1. NbCoRhPt (Pmmm): DFT (r2SCAN) ωp 3.45 eV, vF,rms 4.55 ×10⁵ m/s, interconnect figure of merit ρλ 22.9 ×10⁻¹⁶ Ω m², lowest Drude plasma frequency 2.50 eV, Drude plasma energy (maximum over directions) 3.85 eV, ρλ product along the best axis 18.2 ×10⁻¹⁶ Ω m²
2. YHf3N4 (P63/mmc, no. 194): DFT (r2SCAN) mean atomic volume 12 Å³/atom